DFT results

Within r2SCAN+rVV10, the LaBi (100)/hexagonal CdS (10-10) interface (remark: this method failed a lab check: work of separation) is found to have a separation work of 0.786 J/m^2.
A C-for-N substitution in Ga3AlN4 in P-43m (in the growth that favours it most) was studied in r2SCAN with HSE06 band edges (remark: further charges may be stable), where its ΔE_f(q = 0) with the Fermi energy at the VBM equals 2.87 eV and its ΔE_f(q = -1) with the Fermi energy at the VBM equals 4.14 eV.